Simulation summary

hexagonal Pd2Si | PBE0 | Debye temperature (Θ_D) 325 K [measured: Debye temperature 337 K (calorimetric, low-temperature specific heat)]
chalcopyrite CuInSe2 | HSEsol | Debye temperature (Θ_D) 239 K [measured: Debye temperature 222 K (chalcopyrite, calorimetric, 0 K value, low-temperature specific heat)]